DFT results

Formula  Space group  Method  Fröhlich coupling α of the holes  Binding of the holes' large polaron [meV]  Electronic permittivity behind the polarons  Static permittivity behind the polarons  Mean energy of the longitudinal polar phonons [meV]
MgCdGe2P4  I-4, no. 82  r²SCAN  0.23  9.9  9.50  11.8  44